Calculations on fluorite-type PtSn2 (space group Fm-3m) with DFT (LDA) yield a unit cell volume of 263.8 Å³ and a number of atoms in the cell of 12.